Compound & Symmetry & Theory & Volume-specific absorption cross-section σ$_{abs}$/V of a small sphere in H₂O (400–700 nm) [μm²/μm³] & Volume-specific absorption cross-section σ$_{abs}$/V of a small sphere in H₂O (700–1350 nm) [μm²/μm³] \\
\hline
Fe3Rh4Zn & Pmmm & r²SCAN & 9.9 & 3.5 \\
strontium yttrium palladium germanide (Sr$_2$YPd$_4$Ge$_3$) & No. 115 & r²SCAN & 24 & 8.7 \\
La2PdSn2 & C2/m & r²SCAN & 16 & 5.6 \\
yttrium gold silicide (Y$_2$Au$_6$Si$_3$) & No. 189 & r²SCAN & 20 & 4.2 \\